First-principles data

wurtzite AlAs [P63mc] / DFT-PBEsol / unit cell volume 91.85 Å³ / number of formula units Z 2
CaHfLi2S4 [C2, No. 5] / r2SCANh / cell volume V 622.7 Å³ / number of atoms in the cell 32
cesium monoantimonide [F-43m, No. 216] / PET-OMat-S (machine-learned potential) / cell volume V 714.2 Å³ / number of formula units Z 4
Ba3HfO9Pb2 [P4/mmm, No. 123] / DFT-PBEsol / cell volume V (Z = 1) 227.4 Å³ / volume per atom 15.16 Å³
BaAu2Si [Pmmn] / optB88-vdW / unit cell volume 202.3 Å³ / number of atoms in the cell 8
Al4C2Si [R3m, No. 160] / PET-MAD-S 1.6 (machine-learned potential) / cell volume (hexagonal axes, Z = 3) 287.6 Å³
α-AlF3 [R-3c] / vdW-DF / cell volume V (hexagonal axes, 24 atoms) 277.0 Å³
GdCoOs [Imma] / DFT (r2SCAN) / unit cell volume 205.1 Å³ / number of formula units Z 4
BGaSb2 [R3m, No. 160] / DFT (LDA) / conventional cell volume (hexagonal axes, Z = 3) 269.1 Å³
Ag2GeSe4Zn [Pmn21, No. 31] / DFT (r2SCAN) / unit cell volume (Z = 2) 397.0 Å³ / volume per atom 24.81 Å³
AuNb2Pd [P4/mmm, No. 123] / DFT (r2SCAN) / unit cell volume (Z = 1) 66.64 Å³ / volume per atom 16.66 Å³
Ru2Ti [P-6m2, No. 187] / vdW-DF3-opt2 / volume of the conventional unit cell (Z = 2) 85.70 Å³
Ge4Si3Sn [R3m, No. 160] / r2SCAN+rVV10 / volume of the unit cell (hexagonal axes, 24 atoms) 551.4 Å³
Li2Mn2O3 [I-4m2, No. 119] / DFT (r2SCAN) / conventional cell volume (Z = 2) 149.1 Å³
stannite copper cadmium tin selenide / revPBE+D3 / unit cell volume 382.9 Å³ / number of atoms in the cell 16 / volume per atom 23.93 Å³
AsW [I41md, No. 109] / DFT (LDA) / unit cell volume 126.6 Å³ / number of atoms in the cell 8
Al2Ni9Si [P4/mmm, No. 123] / TM / conventional cell volume (12 atoms) 128.2 Å³
AlGa3Ge2O10 [Cm, No. 8] / DFT-PBEsol / unit cell volume 339.4 Å³ / number of formula units Z 2 / volume per atom 10.60 Å³
AgZn3 [Cmmm, No. 65] / DFT (r2SCAN) / unit-cell volume 119.0 Å³ / number of atoms in the cell 8
In4SbAsBi2 [I-4] / hybrid DFT (HSE06) / volume of the conventional unit cell 557.3 Å³ / number of formula units Z 2
CuHgO6Se2 [P21/c, No. 14] / hybrid DFT (HSE06) / conventional cell volume 620.4 Å³ / number of atoms in the cell 40
NbZrO4 [P-4m2] / MACE-MPA-0 (machine-learned potential) / volume of the unit cell (6 atoms) 67.84 Å³
HgSSeZn [P3m1, No. 156] / SevenNet-0 (machine-learned potential) / unit cell volume (16 atoms) 403.4 Å³ / volume per atom 25.21 Å³
CrV7 [P-4m2, No. 115] / DFT (r2SCAN) / unit-cell volume 105.9 Å³ / number of formula units Z 1
Ti2HgBr4 [C2/m] / PET-OMat-S (machine-learned potential) (remark: doubtful: it relaxed to a cell whose proportions differ from the given one's by over 8%) / cell volume V 472.4 Å³ / number of formula units Z 2 / volume per atom 33.75 Å³
AgHf2Zn2 [P4/mbm, No. 127] / DFT (r2SCAN) / conventional cell volume 177.5 Å³ / number of atoms in the cell 10 / volume per atom 17.75 Å³
HoMn12 [I-4m2, No. 119] / DFT (r2SCAN) / unit cell volume (Z = 2) 411.3 Å³
As5HfLa4 [I4, No. 79] / DFT (r2SCAN) / conventional cell volume 549.7 Å³ / number of atoms in the cell 20
half-Heusler PtSnTi [F-43m, No. 216] / DFT (r2SCAN) / cell volume V 237.0 Å³ / number of atoms in the cell 12 / volume per atom 19.75 Å³
NiRu2 [P-62m, No. 189] / DFT (r2SCAN) / unit cell volume 75.60 Å³ / number of formula units Z 2 / volume per atom 12.60 Å³
NOSc2 [C2/m, No. 12] / hybrid DFT (HSE06) / unit cell volume 88.78 Å³ / number of atoms in the cell 8
N2TiZr [P-6m2, No. 187] / DFT (LDA) / cell volume V 41.27 Å³ / number of formula units Z 1